Calculated properties

Calculations on CsRb2Au3Sb2 (space group R-3m) with r2SCAN+rVV10 yield an electron mass (in the ab plane) of 0.24 m_e and an electron mass (along c) of 0.65 m_e. Calculations on Ca2YZn2 (space group P4/mbm) with r²SCAN yield an electrons per atom (filled shells, Y 4d) of 2.7, a band centre from the Fermi level (filled shells, Y 4d) of -1.17 eV, an electrons per atom (filled shells, Zn 3d) of 10 and a band centre from the Fermi level (filled shells, Zn 3d) of -7.36 eV. Calculations on nickel hexathiohypodiphosphate (NiPS3) (space group C2/m) with r2SCAN+rVV10 yield a mean on site force constant (Ni) of 95 N/m, a mean on site force constant (P) of 376 N/m and a mean on site force constant (S) of 160 N/m. With r²SCAN, we obtain for Y5Ir4Si10 (space group P4/mbm) a plasma frequency of 2.87 eV, a rms Fermi velocity of 3.96 ×10⁵ m/s, a resistivity times mean free path of 25.3 ×10⁻¹⁶ Ω m², a lowest plasma frequency of 2.02 eV, a highest plasma frequency of 4.07 eV and a resistivity times mean free path along best axis of 13.3 ×10⁻¹⁶ Ω m².